PET-MAD-S 1.6 (machine-learned potential) predicts that La<sub>2</sub>PdPt<sub>3</sub>Ga<sub>3</sub>Al<sub>3</sub> (P3m1, trigonal) has a G<sub>VRH</sub> of 52.58 GPa, a VRH Young's modulus of 135.1 GPa, a frequency of the highest optical mode at Γ in the computed cell of 402.6 cm-1 and a formation energy referenced to the P6/mmm phases of La<sub>2</sub>Pd<sub>4</sub>Ga<sub>3</sub>Al<sub>3</sub> and La<sub>2</sub>Pt<sub>4</sub>Ga<sub>3</sub>Al<sub>3</sub> of -5.392 meV per atom.

PBE gives La<sub>2</sub>NiZn<sub>3</sub> (Cm, monoclinic) a mean atomic volume of 21 A^3/atom.

r2SCAN, for the best-conducting or the mean polarisation gives SrMgCd3 (I-4m2) a lowest plasmon energy for the electric field along the most conductive direction or averaged over directions of 8.43 eV.

r2SCAN predicts that CoNi2BeSi2 (P-3m1) has a heat of formation of -0.4 eV atom⁻¹.

PBEsol predicts that Mn<sub>2</sub>SnS<sub>4</sub> (I-42m, tetragonal) has a heat of formation of -0.4 eV atom⁻¹.

r2SCAN gives Hf2SnB2 (P-6m2) a ρ<sub>calc</sub> of 11.34 g cm⁻³, an energy relative to competing phases of 9 meV per atom, a cohesive energy of 6.47 eV atom⁻¹ and a density of states at the Fermi energy of 0.18 per eV per atom.

r2SCAN predicts that NiPdAs (P-62m, hexagonal) has a ρ<sub>calc</sub> of 9.64 g cm⁻³, a cohesive energy of 4.18 eV atom⁻¹ and a density of states at the Fermi energy of 0.63 per eV per atom. When NiPdAs (majakite) is measured, the density is 10.42 g/cm³ (X-ray density).

r2SCAN gives Gd<sub>2</sub>Ni (I4/mcm, tetragonal) a maximum on-site magnetic moment of 7.35 μB, a saturation magnetic polarisation J<sub>s</sub> of 2.52 T, an absolute value of the spin polarization at E<sub>F</sub> of 33 % and an E(lowest non-FM order) − E(FM) of 45 meV per magnetic atom.